Within r2SCAN+rVV10, H5As3O10 (P-1) is found to have a valence band DOS mass of 11 m_e, a N$_{V}$ (300 K) of 9.6e+20 per cm³ and an energy spacing of the two uppermost valence bands of 0.03 eV.